First-principles data

We ran r2SCAN on K$_3$YOs$_2$O$_9$ (P-3m1) and found that its Os–O nearest-neighbor distance is 1.87 angstrom, its Y–O nearest-neighbor distance is 2.21 angstrom and its K–O nearest-neighbor distance is 2.79 angstrom.
We ran r²SCAN+U on BiMnO$_4$ (I4$_1$/amd) and found that its magnetic moment on the manganese atom is 1.65 Bohr magnetons.
When MgZn$_2$SSe$_2$ (Cmc2$_1$) is calculated with r2SCAN (remark: doubtful: it includes the strain energy of another functional's geometry), the formation energy per atom is -1.10 eV atom⁻¹.
We ran r2SCAN on IrPtCu$_2$ (R-3m) and found that its absorption cross section per particle volume (C$_{abs}$/V) for a small sphere immersed in water, 400 to 700 nm is 15 μm²/μm³ and its absorption cross section per particle volume (C$_{abs}$/V) for a small sphere immersed in water, 700 to 1350 nm is 3.3 μm²/μm³.